Calculated properties

* GdSn3 in P4/mmm: DFT (PBEsol) unit cell volume 100.3 Å³, number of atoms in the cell 4, volume per atom 25.07 Å³
* PtZn2Ag2 in Cm: DFT (PBEsol) (remark: doubtful: it relaxed to a cell whose proportions differ from the given one's by over 8%) volume of the conventional unit cell (Z = 2) 149.8 Å³
* Co5Pt in Cmmm, #65: HSE06 hybrid DFT volume of the unit cell 150.9 Å³, number of formula units Z 2
* AlBAsSb in R3m: DFT (PBE) volume of the conventional unit cell (hexagonal axes) 254.2 Å³, number of atoms in the cell 12, volume per atom 21.18 Å³
* Li in Im-3m: r2SCAN meta-GGA cell volume (2 atoms) 42.36 Å³
* YAl2GaN4 in Pmm2: HSE06 hybrid DFT cell volume (Z = 1) 98.20 Å³
* MnP-type palladium monogermanide: vdW-DF-cx unit-cell volume 127.4 Å³, number of atoms in the cell 8
* Ca5Ga3 in I4/mcm, #140: r2SCAN meta-GGA conventional cell volume 932.5 Å³, number of atoms in the cell 32